DFT results

Q: What does r²SCAN give for tetragonal Ag6CuSe4 (I-42m)?
A: The L* is 62, the color coordinate a* is -3, the CIE b* is 0.00 and the CIELAB chroma C* is 3.

Q: What does r²SCAN give for trigonal HfZr3In2C2 (P3m1)?
A: The unscreened Drude plasma energy is 3.88 eV, the smallest eigenvalue of the unscreened plasma frequency tensor is 1.74 eV, the energy of the lowest-lying plasmon is 15.51 eV, the α_s (opaque sample) is 48 %, the daylight transmittance of a 10 nm film is 24 % and the spectral extent of optical hyperbolicity is 0.00 eV.

Q: What does r2SCAN+rVV10 give for monoclinic AgNb2Te4 (Pm)?
A: The heat of formation is -0.45 eV per atom.

Q: What does r2SCAN+SOC give for electrons in IrSbAs (P21/c) (remark: The undoped crystal's own electrons and holes change the coefficient by 10 μV/K or more up to 10¹⁹ per cm³ at 900 K, and the second set's often at heavier doping and lower temperature too. Those values hang on the gap, and on giving electrons and holes the same relaxation time. r2SCAN usually makes a gap too narrow. HSE06 gives these bands a gap of 1.22 eV)?
A: The Seebeck coefficient at 300 K and a carrier concentration of 1e+18 cm⁻³ is -429 μV/K, the Seebeck coefficient at 300 K and a carrier concentration of 1e+19 cm⁻³ is -250 μV/K, the Seebeck coefficient at 300 K and a carrier concentration of 1e+20 cm⁻³ is -161 μV/K and the Seebeck coefficient at 300 K and a carrier concentration of 1e+21 cm⁻³ is -103 μV/K.

Task: estimate the r2SCAN+rVV10 result for monoclinic K3LaTb2Se6 (C2/m).
Answer: heat of formation -2.07 eV per atom

Q: What does r2SCAN+rVV10 give for ZnIBr (Ima2)?
A: The b-axis hole effective mass is 1.1 m_0, the hole effective mass along c is 1.6 m_0 and the a-axis hole effective mass is 1.7 m_0.

Task: estimate the GGA-PBEsol result for trigonal Al2BPAs2 (P3m1) (at 3 gigapascals) (remark: without LO-TO splitting).
Answer: highest phonon wavenumber at q = 0 (without LO–TO splitting) 658 cm-1

Q: What does r2SCAN+U give for Li4MnCr3O8 (C2/m)?
A: The magnetic moment per atom is 0.00 μB per atom.

Task: estimate the r2SCAN+U result for LaNiO2 (P4/mmm).
Answer: reflectance trough wavelength 600 nm and reflectance at the dip 18 %

Task: estimate the r²SCAN result for tetragonal BaAgGaSn2 (I-4m2).
Answer: L* 80, color coordinate a* -1, CIE b* 0.00 and CIELAB chroma C* 1

Q: What does r²SCAN give for Rb2NbSeBr3Cl2 (Fmm2) (remark: doubtful)?
A: The hole effective mass m_h* harmonically averaged over directions is 1.250 m_0.

Q: What does r²SCAN give for orthorhombic Sc3IrO (Cmcm)?
A: The density of states at the Fermi level is 0.68 per eV per atom.

Q: What does phonons alone in r2SCAN, at 300 K give for tetragonal YMg2In3 (P4/mmm) (spin-orbit: if heavy)?
A: The resistivity due to electron-phonon scattering at 300 K is 14.93 μΩ·cm and the electron MFP at 300 K (r²SCAN, incl. SOC correction if any) is 12.7 nm.

Task: estimate the r2SCAN+U result for orthorhombic Ti2VO6 (Pnnm).
Answer: titanium phonon band centre 292 cm-1, vanadium phonon band centre 288 cm-1 and oxygen phonon band centre 449 cm-1

Task: estimate the PBE0 result for B on Si's site next to Ga on Si's site in alpha-quartz SiO2 (P3221) (remark: the host may rearrange around B_Si–Ga_Si(0)).
Answer: binding energy of the complex for B_{Si} (q = 0) + Ga_{Si} (q = 0) → (B_{Si}–Ga_{Si}) (q = 0) (positive = bound) 1.33 eV

Task: estimate the r²SCAN result for monoclinic Ca3Sn2N2 (P21/m).
Answer: closest Sn–N contact distance 2.11 Å, closest Ca–N contact distance 2.33 Å and nearest-neighbour spacing d(Sn–Sn) 2.75 Å

Task: estimate the HSE06+D3(BJ) result for trigonal SnGeS2Se2 (P3m1).
Answer: calculated maximum gap around the Fermi energy 0.752 eV and calculated occupied-unoccupied gap 0.752 eV

Q: What does r²SCAN give for rhombohedral CrRh2Pd (R-3m)?
A: The electric field gradient (EFG) V_zz at chromium nuclei is -1.86 ×10²¹ V/m², the electric field gradient asymmetry η at the chromium nucleus is 0.81, the magnitude of C_Q(Cr) is 6.74 MHz, the highest nuclear quadrupole resonance frequency of chromium is 3.72 MHz, the electric field gradient (EFG) V_zz at rhodium nuclei is -1.19 ×10²¹ V/m² and the electric field gradient asymmetry η at the rhodium nucleus is 0.66.

Q: What does r²SCAN give for SrHfSi3O9 (P-6c2) (remark: signs depend on the cell's orientation)?
A: The Pockels coefficient r22 is -0.89 pm/V.

Task: estimate the r2SCAN+rVV10 result for hexagonal K4Au6S5 (P-62c) (remark: without LO-TO splitting).
Answer: highest phonon wavenumber at q = 0 (without LO–TO splitting) 360 cm-1

Q: What does r²SCAN give for hexagonal Zr5Ga3 (P63/mcm)?
A: The C11 is 226 GPa, the C12 is 81.4 GPa, the C13 is 55.2 GPa, the C33 is 191 GPa and the C44 is 69.6 GPa.

Task: estimate the r2SCAN+SOC result for K5(AsO4)F2 (Amm2).
Answer: valence-band spin splitting Δ_v 0.00 meV and spin-splitting energy ΔE (CB) 0.00 meV

Q: What does r²SCAN give for CuScAs2O7 (C2)?
A: The distance to the convex hull is 60 meV atom⁻¹, the cohesion energy is 4.84 eV per atom and the ρ_calc is 4.43 g/cm^3.

Task: estimate the r²SCAN result for La3Ir3O11 (Pn-3).
Answer: mean atomic spin moment of iridium including its induced spin density 0.78 μ_B

Task: estimate the r²SCAN result for Fe2Ni (C2/m).
Answer: atomic volume 11.5 A^3/atom

Q: What does r²SCAN give for Ca3ZnPu2N6 (C2/m)?
A: The CBM effective mass is 7.90 m_0.

Task: estimate the PET-MAD-S 1.6+D3(BJ) (machine-learned potential) result for rhombohedral HgZnSSe (R3m) ((0001) in-plane biaxial strain of -3%) (remark: without LO-TO splitting).
Answer: highest phonon wavenumber at q = 0 (without LO–TO splitting) 286 cm-1

Q: What does r²SCAN give for orthorhombic VCoRuPt (Pmmm) (remark: metallic, and in good metals electrons carry most of the heat)?
A: The B/G ratio is 1.66, the longitudinal elastic wave velocity (v_l) is 5.57 km/s, the transverse wave speed c_T is 3.22 km/s, the Debye-averaged speed of sound is 3.57 km/s, the Debye temperature is 449 K and the κ_ph,min is 1.2 W/m-K.

Task: estimate the HSE06 result for a neutral Ga vacancy (VGa) (site 2 of 3) in orthorhombic Ba4Ga3Ge (Pmm2) (32-atom supercell).
Answer: density of states within about 0.4 eV of the Fermi energy 0.699 states/eV per atom

Task: estimate the HSE06 result for rhombohedral CdLa2VO6 (R-3) (at the lattice parameters of MgLa2VO6).
Answer: softest optical mode frequency at q = 0 (negative if unstable) -100.4 cm-1

Q: What does r²SCAN give for the interchange of one Al atom and one Mo atom in lacunar spinel AlMo4S8 (F-43m) (charge: 0)?
A: The formation energy of a close antisite pair is 2.88 eV.

Q: What does r²SCAN give for orthorhombic Ca2AgGeSi2 (Fmmm)?
A: The unscreened Drude plasma energy is 1.96 eV, the smallest eigenvalue of the unscreened plasma frequency tensor is 1.65 eV, the energy of the lowest-lying plasmon is 13.29 eV, the α_s (opaque sample) is 57 %, the daylight transmittance of a 10 nm film is 23 % and the spectral extent of optical hyperbolicity is 0.00 eV.